Calculated properties

formula, symmetry, case, theory, remark, result
Ca₃Mg₄, P6₃/m, -, AM05, -, DOS near E_F (about ±0.4 eV) 0.771 states/eV per atom
LaZrGe, I4/mmm, "Bi_Ge, on 1 of 10 sublattice sites", r²SCAN+SOC, -, DOS near E_F (about ±0.4 eV) 1.184 states/eV per atom
SnCuCr4Se8, I-4m2, "Te substituting for Se (next to 3 Cr and 1 Cu), 1 in 16", PBEsol, -, DOS near E_F (about ±0.4 eV) 0.255 states/eV per atom; spin polarization near E_F 38.05 %; cell spin magnetic moment 22.73 μB; largest single-site spin moment (m_max) 2.852 μB
Ta₄Rh₃, P6/mmm, "Oᵢ[0], 28-atom host supercell", HISS, "doubtful: the average over energy may be far from the value at the Fermi level itself, and can even change the other way", DOS near E_F (about ±0.4 eV) 0.465 states/eV per atom
Ta3MoAsP3, Amm2, "neutral Ta vacancy (next to 2 As and 4 P), 24-atom cell", HSE06, -, DOS near E_F (about ±0.4 eV) 0.309 states/eV per atom
NbAgNi4, F-43m, -, BEEF-vdW, -, DOS near E_F (about ±0.4 eV) 0.810 states/eV per atom
AlB₂, P6/mmm, -, r²SCAN+rVV10, -, DOS near E_F (about ±0.4 eV) 0.116 states/eV per atom
SrIrIn₂Ga₂, Pmma, -, PBEsol, -, DOS near E_F (about ±0.4 eV) 0.287 states/eV per atom; Voigt–Reuss–Hill shear modulus 44.14 GPa; Hill-averaged Young's modulus 110.8 GPa; ν_H 0.255; aggregate compressional wave velocity V_P 3.977 km s⁻¹; transverse sound velocity v_t of the polycrystalline aggregate 2.280 km s⁻¹
VNi2Ga, P63/mmc, "neutral Ga vacancy, 32-atom cell", HSE06, -, DOS near E_F (about ±0.4 eV) 0.496 states/eV per atom
BaMg₂Ag₄Zn, R3̄m, -, r²SCAN+SOC, -, DOS near E_F (about ±0.4 eV) 0.411 states/eV per atom
Ta3MoAs4P4, Cm, "neutral Ta vacancy (next to 5 As, 3 P and 3 Ta), 36-atom cell", r²SCAN+SOC, -, DOS near E_F (about ±0.4 eV) 0.317 states/eV per atom
Pd₃AuP₈, R3̄, -, HSEsol+SOC, -, DOS near E_F (about ±0.4 eV) 0.297 states/eV per atom
Ge₅Se₇, C2/m, under uniaxial strain of +2% in the [100] direction, WC, doubtful, DOS near E_F (about ±0.4 eV) 0.299 states/eV per atom
Ag₅ZnIn, P4/mmm, "Si_In, on 1 of 4 sublattice sites", HSE03, -, DOS near E_F (about ±0.4 eV) 0.299 states/eV per atom
In5AsSb4, C2/m, "neutral In-on-Sb antisite (site 1 of 2), 30-atom cell", HSE06, -, DOS near E_F (about ±0.4 eV) 0.436 states/eV per atom
ZrTaSi₂, Pmc2₁, -, HSE06, -, DOS near E_F (about ±0.4 eV) 0.370 states/eV per atom; largest normal-mode wavenumber at the simulation cell's Brillouin-zone center 439.6 1/cm
Y10ZnIn, I4/mmm, -, PBEsol, -, DOS near E_F (about ±0.4 eV) 1.332 states/eV per atom; Voigt–Reuss–Hill shear modulus 24.69 GPa; Hill-averaged Young's modulus 62.74 GPa; largest normal-mode wavenumber at the simulation cell's Brillouin-zone center 164.8 1/cm; mixing energy relative to Y₅Zn and Y₅In in the P4/mmm structure 11.79 meV atom⁻¹; ν_H 0.271
Cr3Si-type Nb₃Rh, -, "W_Nb, doped with 16.7% tungsten", TM, -, DOS near E_F (about ±0.4 eV) 0.971 states/eV per atom
Au₂GeTe₃, Cmc2₁, -, LDA, -, DOS near E_F (about ±0.4 eV) 0.349 states/eV per atom
Mn5Si3-type Zr₅Si₃, P6₃/mcm, "Ca_Zr (8-fold site), doped with 5% calcium", HSE06, -, DOS near E_F (about ±0.4 eV) 0.384 states/eV per atom
CdAuIn, F-43m, -, PBEsol, -, DOS near E_F (about ±0.4 eV) 0.338 states/eV per atom
Fe7InCN, P42/mmc, -, PBEsol, -, DOS near E_F (about ±0.4 eV) 1.123 states/eV per atom; spin polarization near E_F -28.47 %; largest single-site spin moment (m_max) 3.085 μB; energy per atom referenced to the F4̄3m atomic arrangement 0.463 meV atom⁻¹
TaTi₃V₆W₂, R3̄m, "R3̄m-ordered, unlike-pair fraction 38%", HSE06, -, DOS near E_F (about ±0.4 eV) 1.271 states/eV per atom
TiZrBi, I4/mmm, -, PBEsol, -, DOS near E_F (about ±0.4 eV) 1.063 states/eV per atom
Ti₂Ru₂NiAl, P3m1, -, r2SCAN, -, DOS near E_F (about ±0.4 eV) 0.724 states/eV per atom
Nb₂Se₅, Pmma, -, HLE17, -, DOS near E_F (about ±0.4 eV) 0.786 states/eV per atom
Ta₂IrAl₃, P6₃/mmc, -, optB88-vdW, -, DOS near E_F (about ±0.4 eV) 0.522 states/eV per atom
Mg7Au, Fm-3m, "Cd substituting for Mg (next to 12 Mg), 1 in 56", r2SCAN, doubtful, DOS near E_F (about ±0.4 eV) 0.450 states/eV per atom
Sc₂Pd₂Sn, P4/mbm, -, LAK, -, DOS near E_F (about ±0.4 eV) 0.459 states/eV per atom
BaEuZn₄Si₃Ge, Amm2, 1:1 superlattice, MGGAC, doubtful, DOS near E_F (about ±0.4 eV) 0.429 states/eV per atom
NbRhAs₂, Pnma, "Au_Rh, on 1 of 8 sublattice sites", HSE06, -, DOS near E_F (about ±0.4 eV) 0.283 states/eV per atom
TaMnPt2, P4/mmm, "Nb substituting for Ta, 1 in 8", r²SCAN+rVV10, "doubtful: the average over energy may be far from the value at the Fermi level itself, and can even change the other way", DOS near E_F (about ±0.4 eV) 0.380 states/eV per atom; spin polarization near E_F -41.29 %